Formula, Space group, Theory, Result
Sr2FeVO6, "P4/mmm, No. 123", r²SCAN+U, energy above the convex hull 96 meV atom⁻¹; DOS(EF) 0.10 per eV per atom; unrenormalised electronic heat capacity coefficient 2.5 mJ/(mol K²); D_calc 5.39 g cm⁻³
Pt9AgZn2, "P4/mmm, No. 123", DFT (r2SCAN), energy above the convex hull 23 meV atom⁻¹; cohesion energy 4.99 eV atom⁻¹; DOS(EF) 0.80 per eV per atom; unrenormalised electronic heat capacity coefficient 22.6 mJ/(mol K²); D_calc 18.32 g cm⁻³; formation energy per atom including spin-orbit coupling -0.222 eV atom⁻¹
Nb6PdPt, "Pm-3, No. 200", DFT (r2SCAN), energy above the convex hull 24 meV atom⁻¹; cohesion energy 6.36 eV atom⁻¹; DOS(EF) 1.06 per eV per atom; unrenormalised electronic heat capacity coefficient 20.00 mJ/(mol K²); D_calc 10.3 g cm⁻³; formation energy per atom including spin-orbit coupling -0.318 eV atom⁻¹
NaRu2(P2O7)2, "P-1, No. 2", DFT (r2SCAN), energy above the convex hull 0.0 meV atom⁻¹; cohesion energy 5.20 eV atom⁻¹; DOS(EF) 0.15 per eV per atom; unrenormalised electronic heat capacity coefficient 7.6 mJ/(mol K²); D_calc 3.72 g cm⁻³
Ta2GaSb3, "P-4m2, No. 115", DFT (r2SCAN), energy above the convex hull 91 meV atom⁻¹; cohesion energy 4.53 eV atom⁻¹; DOS(EF) 0.30 per eV per atom; unrenormalised electronic heat capacity coefficient 4.20 mJ/(mol K²); D_calc 10.83 g cm⁻³; formation energy per atom including spin-orbit coupling -0.132 eV atom⁻¹
SrPt2SnSi, "P4/nmm, No. 129", DFT (r2SCAN), energy above the convex hull 4 meV atom⁻¹; cohesion energy 5.15 eV atom⁻¹; DOS(EF) 0.42 per eV per atom; unrenormalised electronic heat capacity coefficient 5.00 mJ/(mol K²); D_calc 10.14 g cm⁻³; formation energy per atom including spin-orbit coupling -0.903 eV atom⁻¹
Mg3Rh5Si6, "Pmmn, No. 59", DFT (r2SCAN), energy above the convex hull 92 meV atom⁻¹; cohesion energy 4.94 eV atom⁻¹; DOS(EF) 0.23 per eV per atom; unrenormalised electronic heat capacity coefficient 7.6 mJ/(mol K²); D_calc 6.01 g cm⁻³
MgHf4GaC2, "P-6m2, No. 187", DFT (r2SCAN), energy above the convex hull 70 meV atom⁻¹; cohesion energy 6.34 eV atom⁻¹; DOS(EF) 0.39 per eV per atom; unrenormalised electronic heat capacity coefficient 7.36 mJ/(mol K²); D_calc 10.03 g cm⁻³; formation energy per atom including spin-orbit coupling -0.691 eV atom⁻¹
Hf6FeAs2, "P-62m, No. 189", DFT (r2SCAN), energy above the convex hull 38 meV atom⁻¹; cohesion energy 6.03 eV atom⁻¹; DOS(EF) 0.57 per eV per atom; unrenormalised electronic heat capacity coefficient 12.15 mJ/(mol K²); D_calc 12.57 g cm⁻³; formation energy per atom including spin-orbit coupling -0.639 eV atom⁻¹
cubic double perovskite Sr2CrReO6, -, DFT (r2SCAN), energy above the convex hull 0.0 meV atom⁻¹; cohesion energy 5.77 eV atom⁻¹; DOS(EF) 0.26 per eV per atom; unrenormalised electronic heat capacity coefficient 6.0 mJ/(mol K²); D_calc 7.11 g cm⁻³; formation energy per atom including spin-orbit coupling -2.602 eV atom⁻¹
Li4PdSn, "Cmcm, No. 63", DFT (r2SCAN), energy above the convex hull 3 meV atom⁻¹; cohesion energy 2.72 eV atom⁻¹; DOS(EF) 0.25 per eV per atom; unrenormalised electronic heat capacity coefficient 3.60 mJ/(mol K²); D_calc 4.41 g cm⁻³; formation energy per atom including spin-orbit coupling -0.446 eV atom⁻¹
HfPd6Ga, "P4/mmm, No. 123", DFT (r2SCAN), energy above the convex hull 17 meV atom⁻¹; cohesion energy 4.91 eV atom⁻¹; DOS(EF) 0.29 per eV per atom; unrenormalised electronic heat capacity coefficient 5.52 mJ/(mol K²); D_calc 12.06 g cm⁻³; formation energy per atom including spin-orbit coupling -0.687 eV atom⁻¹
La3Sb2P, "Fddd, No. 70", r²SCAN+rVV10, energy above the convex hull 32 meV atom⁻¹; cohesion energy 5.23 eV atom⁻¹; DOS(EF) 0.07 per eV per atom; unrenormalised electronic heat capacity coefficient 0.96 mJ/(mol K²); D_calc 5.92 g cm⁻³; formation energy per atom including spin-orbit coupling -1.592 eV atom⁻¹
YSc2Au, Cmcm, DFT (r2SCAN), energy above the convex hull 84 meV atom⁻¹; cohesion energy 4.37 eV atom⁻¹; DOS(EF) 0.85 per eV per atom; unrenormalised electronic heat capacity coefficient 8.04 mJ/(mol K²); D_calc 6.33 g cm⁻³; formation energy per atom including spin-orbit coupling -0.499 eV atom⁻¹
Sc8Fe2In, Imm2, DFT (r2SCAN), energy above the convex hull 109 meV atom⁻¹; cohesion energy 4.07 eV atom⁻¹; DOS(EF) 0.79 per eV per atom; unrenormalised electronic heat capacity coefficient 20.6 mJ/(mol K²); D_calc 4.17 g cm⁻³
La4IrSe2S, "P2/m, No. 10", r²SCAN+rVV10, energy above the convex hull 16 meV atom⁻¹; cohesion energy 6.06 eV atom⁻¹; DOS(EF) 0.63 per eV per atom; unrenormalised electronic heat capacity coefficient 11.92 mJ/(mol K²); D_calc 7.08 g cm⁻³; formation energy per atom including spin-orbit coupling -1.926 eV atom⁻¹
CaPd3In5, "Cmcm, No. 63", DFT (r2SCAN), energy above the convex hull 169 meV atom⁻¹; cohesion energy 3.39 eV atom⁻¹; DOS(EF) 0.35 per eV per atom; unrenormalised electronic heat capacity coefficient 7.38 mJ/(mol K²); D_calc 7.48 g cm⁻³
LaNiP, "P63/mmc, No. 194", DFT (r2SCAN), energy above the convex hull 11 meV atom⁻¹; cohesion energy 5.26 eV atom⁻¹; DOS(EF) 0.50 per eV per atom; unrenormalised electronic heat capacity coefficient 3.54 mJ/(mol K²); D_calc 6.60 g cm⁻³
K3Bi2MnSe6, C2/m, r²SCAN+rVV10, energy above the convex hull 52 meV atom⁻¹; cohesion energy 3.22 eV atom⁻¹; DOS(EF) 0.15 per eV per atom; unrenormalised electronic heat capacity coefficient 4.3 mJ/(mol K²); D_calc 5.23 g cm⁻³; formation energy per atom including spin-orbit coupling -0.879 eV atom⁻¹
YSc2GeC, "P4/mmm, No. 123", DFT (r2SCAN), energy above the convex hull 109 meV atom⁻¹; cohesion energy 5.50 eV atom⁻¹; DOS(EF) 0.47 per eV per atom; unrenormalised electronic heat capacity coefficient 5.50 mJ/(mol K²); D_calc 4.58 g cm⁻³
Hf2NbBi, "P4/mmm, No. 123", DFT (r2SCAN), energy above the convex hull 0.0 meV atom⁻¹; cohesion energy 5.52 eV atom⁻¹; DOS(EF) 0.58 per eV per atom; unrenormalised electronic heat capacity coefficient 5.44 mJ/(mol K²); D_calc 12.75 g cm⁻³; formation energy per atom including spin-orbit coupling -0.137 eV atom⁻¹
VNi5Pt6, "Cmmm, No. 65", DFT (r2SCAN), energy above the convex hull 0.0 meV atom⁻¹; cohesion energy 5.43 eV atom⁻¹; DOS(EF) 0.84 per eV per atom; unrenormalised electronic heat capacity coefficient 23.6 mJ/(mol K²); D_calc 15.85 g cm⁻³; formation energy per atom including spin-orbit coupling -0.256 eV atom⁻¹
ScNi2Si2, P4/nmm, DFT (r2SCAN), energy above the convex hull 0.0 meV atom⁻¹; cohesion energy 5.34 eV atom⁻¹; DOS(EF) 0.51 per eV per atom; unrenormalised electronic heat capacity coefficient 6.00 mJ/(mol K²); D_calc 5.34 g cm⁻³
BaSr, Fd-3m, DFT (r2SCAN), energy above the convex hull 12 meV atom⁻¹; cohesion energy 1.92 eV atom⁻¹; DOS(EF) 0.81 per eV per atom; unrenormalised electronic heat capacity coefficient 3.82 mJ/(mol K²); D_calc 3.11 g cm⁻³
LiMgAuSn, "F-43m, No. 216", DFT (r2SCAN), energy above the convex hull 72 meV atom⁻¹; cohesion energy 2.91 eV atom⁻¹; DOS(EF) 0.13 per eV per atom; unrenormalised electronic heat capacity coefficient 1.24 mJ/(mol K²); D_calc 7.92 g cm⁻³; formation energy per atom including spin-orbit coupling -0.433 eV atom⁻¹
Sc3Co2In, "P4/mmm, No. 123", DFT (r2SCAN), energy above the convex hull 0.0 meV atom⁻¹; cohesion energy 4.40 eV atom⁻¹; DOS(EF) 0.33 per eV per atom; unrenormalised electronic heat capacity coefficient 4.68 mJ/(mol K²); D_calc 5.67 g cm⁻³
CaCu2Al2, "I4/mmm, No. 139", DFT (r2SCAN), energy above the convex hull 109 meV atom⁻¹; cohesion energy 3.63 eV atom⁻¹; DOS(EF) 0.46 per eV per atom; unrenormalised electronic heat capacity coefficient 5.50 mJ/(mol K²); D_calc 4.02 g cm⁻³
NiPt2Sn4, C2/m, DFT (r2SCAN), energy above the convex hull 56 meV atom⁻¹; cohesion energy 4.53 eV atom⁻¹; DOS(EF) 0.44 per eV per atom; unrenormalised electronic heat capacity coefficient 7.21 mJ/(mol K²); D_calc 10.65 g cm⁻³; formation energy per atom including spin-orbit coupling -0.356 eV atom⁻¹
Cu2PdGe, I-4m2, DFT (r2SCAN), energy above the convex hull 77 meV atom⁻¹; cohesion energy 4.07 eV atom⁻¹; DOS(EF) 0.40 per eV per atom; unrenormalised electronic heat capacity coefficient 3.72 mJ/(mol K²); D_calc 9.64 g cm⁻³
Ag3BO3, "P63/mmc, No. 194", r²SCAN+rVV10, energy above the convex hull 93 meV atom⁻¹; cohesion energy 4.43 eV atom⁻¹; DOS(EF) 0.09 per eV per atom; unrenormalised electronic heat capacity coefficient 1.47 mJ/(mol K²); D_calc 6.68 g cm⁻³
Ti2NiAl, "I4/mmm, No. 139", DFT (r2SCAN), energy above the convex hull 24 meV atom⁻¹; cohesion energy 4.85 eV atom⁻¹; DOS(EF) 0.73 per eV per atom; unrenormalised electronic heat capacity coefficient 6.92 mJ/(mol K²); D_calc 5.17 g cm⁻³
Ba4As2P, I-42d, r²SCAN+rVV10, energy above the convex hull 53 meV atom⁻¹; cohesion energy 3.94 eV atom⁻¹; DOS(EF) 1.06 per eV per atom; unrenormalised electronic heat capacity coefficient 17.57 mJ/(mol K²); D_calc 5.08 g cm⁻³